Computed values

Crystal  Symmetry  Method  Remark  Result
FeNi4 intermetallic  #71  WC  -  magnetic moment per formula unit 5.24 μB
CuAl2SbTe2  #119  r2SCAN+rVV10  -  total magnetic moment 0.00 μB/formula unit
Fe4SiSb2  I4/mcm  DFT (r2SCAN)  -  net magnetic moment per formula unit 8.71 μB
RbLiCrO4  P31c  r2SCAN+rVV10  -  total spin moment 0.00 μB/formula unit
BaCeO3  Pnma  DFT (PBE)  -  total spin moment 0.00 μB/formula unit
Cs3RbAu4 intermetallic  #221  DFT (PBE)  -  net moment 0.00 μB per formula unit
SrBrF5  #11  PBE0  -  total spin moment per formula unit 0.00 μB
Y4NiRh2Pd intermetallic  #166  DFT (PBEsol)  -  net magnetic moment per formula unit 0.00 μB
RbAc2CuTeSe3  Cmcm  DFT (r2SCAN)  -  magnetic moment 0.00 μB per formula unit
chromium nickel antimonide (Cr2NiSb3)  #155  DFT (r2SCAN)  -  net moment 0.00 μB per formula unit
Y2AlSi2  Immm  DFT (r2SCAN)  -  total magnetic moment 0.00 μB/formula unit
nickel palladium selenide (NiPd4Se)  #65  DFT (PBEsol)  the magnetic order is undecided  net moment per formula unit 0.00 μB
Rb4NaVWO4F8  #11  r2SCAN+rVV10  -  net magnetic moment 0.00 μB per formula unit
CaAg2  P6/mmm  DFT (r2SCAN)  -  net moment 0.00 μB per formula unit
MnFeCo3NiPd2  #12  hybrid DFT (HSE06)  another spin order may be lower  magnetic moment 14.94 μB per formula unit
Ti3V3Si2B  #189  DFT (r2SCAN)  -  total magnetic moment 0.00 μB/formula unit
barium aluminum germanide (Ba3Al2Ge2)  #71  DFT (PBE)  -  total magnetic moment 0.00 μB per formula unit
Ra2Cd(PO4)(P2O7)  #44  DFT (r2SCAN)  -  total magnetic moment 1.00 μB/formula unit
Hg6TaTe4F9  #156  DFT (r2SCAN)  -  magnetic moment 0.00 μB/formula unit
LiZrTe2  P-3m1  DFT (r2SCAN)  -  magnetic moment per formula unit 0.00 μB
Cs6Ag3Ta2SbTe8Se4  #70  r2SCAN+rVV10  -  net moment 0.00 μB per formula unit
magnesium silver iron fluoride (MgAg2FeF7)  #46  DFT (r2SCAN)  -  total spin moment per formula unit 0.00 μB
potassium ferricyanide (K3Fe(CN)6), 1M polytype  -  DFT (r2SCAN)  -  total magnetic moment 1.00 μB/formula unit
potassium calcium platinum phosphide (K2Ca3Pt9P7)  #174  r2SCAN+rVV10  -  total magnetic moment 0.00 μB/formula unit